Simulation summary

BaRh2Ge4S6 in Pbca (temp. 300 K) was studied in r2SCAN, where its phonon frequency below which 50% of the heat is carried equals 43 cm⁻¹ and its phonon frequency below which 90% of the heat is carried equals 99 cm⁻¹.
Within r2SCAN, AgIrS2 in P21/m (at 300 K) is found to have a phonon frequency below which 50% of the heat is carried of 112 cm⁻¹ and a phonon frequency below which 90% of the heat is carried of 160 cm⁻¹.
Within r2SCAN+U, Fe2Ge3O8 in C2/m (at 600 K) is found to have a phonon frequency below which 50% of the heat is carried of 71 cm⁻¹ and a phonon frequency below which 90% of the heat is carried of 211 cm⁻¹.
Ba2Ru3O10 in C2/m (temp. 300 K) was studied in r2SCAN, where its phonon frequency below which 50% of the heat is carried equals 53 cm⁻¹ and its phonon frequency below which 90% of the heat is carried equals 255 cm⁻¹.
Within r2SCAN+U, CdCo2F6 in P-31m (at 300 K) is found to have a phonon frequency below which 50% of the heat is carried of 57 cm⁻¹ and a phonon frequency below which 90% of the heat is carried of 150 cm⁻¹.
Within r2SCAN, LiInSi2O6 pyroxene (temp. 600 K) is found to have a phonon frequency below which 50% of the heat is carried of 77 cm⁻¹ and a phonon frequency below which 90% of the heat is carried of 352 cm⁻¹.
yttrium aluminum monoclinic (Y4Al2O9) in P21/c (temp. 600 K) was studied in r2SCAN, where its phonon frequency below which 50% of the heat is carried equals 48 cm⁻¹ and its phonon frequency below which 90% of the heat is carried equals 312 cm⁻¹.
Within r2SCAN, YAG (yttrium aluminum garnet) (temp. 300 K) is found to have a phonon frequency below which 50% of the heat is carried of 66 cm⁻¹ and a phonon frequency below which 90% of the heat is carried of 168 cm⁻¹.
Within r2SCAN, Sr2YbSbO6 in P21/c (at 300 K) is found to have a phonon frequency below which 50% of the heat is carried of 58 cm⁻¹ and a phonon frequency below which 90% of the heat is carried of 159 cm⁻¹.
BaCo3O6 in C2/m (temp. 300 K) was studied in r2SCAN+U, where its phonon frequency below which 50% of the heat is carried equals 205 cm⁻¹ and its phonon frequency below which 90% of the heat is carried equals 350 cm⁻¹.
Within r2SCAN+rVV10, ordered Ge0.5Si0.5As0.5P0.5 in P3m1 (temp. 600 K) is found to have a phonon frequency below which 50% of the heat is carried of 70 cm⁻¹ and a phonon frequency below which 90% of the heat is carried of 161 cm⁻¹.
CrPS4 in P-1 (at 600 K) was studied in r2SCAN+rVV10, where its phonon frequency below which 50% of the heat is carried equals 53 cm⁻¹ and its phonon frequency below which 90% of the heat is carried equals 198 cm⁻¹.
Within r2SCAN, ordered BeGe0.5Si0.5N2 in I-4 (temp. 300 K) is found to have a phonon frequency below which 50% of the heat is carried of 117 cm⁻¹ and a phonon frequency below which 90% of the heat is carried of 351 cm⁻¹.
Sc3IrO6 in R-3 (temp. 600 K) was studied in r2SCAN, where its phonon frequency below which 50% of the heat is carried equals 73 cm⁻¹ and its phonon frequency below which 90% of the heat is carried equals 228 cm⁻¹.
Cu2NiO2 in C2/c (temp. 300 K) was studied in r2SCAN+U, where its phonon frequency below which 50% of the heat is carried equals 54 cm⁻¹ and its phonon frequency below which 90% of the heat is carried equals 214 cm⁻¹.
monoclinic palladium diselenide (temp. 600 K) was studied in r2SCAN, where its phonon frequency below which 50% of the heat is carried equals 52 cm⁻¹ and its phonon frequency below which 90% of the heat is carried equals 108 cm⁻¹.
Ba3TeO6 in R-3 (at 300 K) was studied in r2SCAN, where its phonon frequency below which 50% of the heat is carried equals 36 cm⁻¹ and its phonon frequency below which 90% of the heat is carried equals 94 cm⁻¹.
Within r2SCAN, BaNbO2N in P4mm (temp. 600 K) is found to have a phonon frequency below which 50% of the heat is carried of 83 cm⁻¹ and a phonon frequency below which 90% of the heat is carried of 383 cm⁻¹.
Within r2SCAN, YZn3N3 in P63/mmc (temp. 300 K) is found to have a phonon frequency below which 50% of the heat is carried of 106 cm⁻¹ and a phonon frequency below which 90% of the heat is carried of 223 cm⁻¹.
Within r2SCAN+rVV10, MgPSeS2 in C2/m (temp. 300 K) is found to have a phonon frequency below which 50% of the heat is carried of 47 cm⁻¹ and a phonon frequency below which 90% of the heat is carried of 91 cm⁻¹.
Within r2SCAN, AlGeO3 in P-31m (at 600 K) is found to have a phonon frequency below which 50% of the heat is carried of 80 cm⁻¹ and a phonon frequency below which 90% of the heat is carried of 238 cm⁻¹.
Within r2SCAN+U, Cr(SO4)F in C2/c (temp. 300 K) is found to have a phonon frequency below which 50% of the heat is carried of 74 cm⁻¹ and a phonon frequency below which 90% of the heat is carried of 326 cm⁻¹.
Zn2Mn3O8 in C2/m (temp. 300 K) was studied in r2SCAN+U, where its phonon frequency below which 50% of the heat is carried equals 68 cm⁻¹ and its phonon frequency below which 90% of the heat is carried equals 220 cm⁻¹.
Ag3NbSe4 in P-43m (temp. 300 K) was studied in r2SCAN+rVV10, where its phonon frequency below which 50% of the heat is carried equals 19 cm⁻¹ and its phonon frequency below which 90% of the heat is carried equals 48 cm⁻¹.
Within r2SCAN, potassium peroxide (K2O2) in Cmce (temp. 300 K) is found to have a phonon frequency below which 50% of the heat is carried of 56 cm⁻¹ and a phonon frequency below which 90% of the heat is carried of 153 cm⁻¹.
B2SO6 in Ibam (temp. 300 K) was studied in r2SCAN, where its phonon frequency below which 50% of the heat is carried equals 113 cm⁻¹ and its phonon frequency below which 90% of the heat is carried equals 328 cm⁻¹.
Within r2SCAN, InAsO4 in Pnma (at 300 K) is found to have a phonon frequency below which 50% of the heat is carried of 51 cm⁻¹ and a phonon frequency below which 90% of the heat is carried of 151 cm⁻¹.
Sr3ErRhO6 in R-3c (temp. 300 K) was studied in r2SCAN, where its phonon frequency below which 50% of the heat is carried equals 66 cm⁻¹ and its phonon frequency below which 90% of the heat is carried equals 163 cm⁻¹.
CsAuSe3 in C2/c (temp. 300 K) was studied in r2SCAN+rVV10, where its phonon frequency below which 50% of the heat is carried equals 22 cm⁻¹ and its phonon frequency below which 90% of the heat is carried equals 70 cm⁻¹.
Within r2SCAN+rVV10, MgV2O2F8 in C2/m (temp. 300 K) is found to have a phonon frequency below which 50% of the heat is carried of 58 cm⁻¹ and a phonon frequency below which 90% of the heat is carried of 322 cm⁻¹.
Within r2SCAN, Ba2(BO3)Br in P-3m1 (at 300 K) is found to have a phonon frequency below which 50% of the heat is carried of 37 cm⁻¹ and a phonon frequency below which 90% of the heat is carried of 102 cm⁻¹.
Ti3Ni4Bi2Sb2 in I-42m (temp. 300 K) was studied in r2SCAN, where its phonon frequency below which 50% of the heat is carried equals 45 cm⁻¹ and its phonon frequency below which 90% of the heat is carried equals 101 cm⁻¹.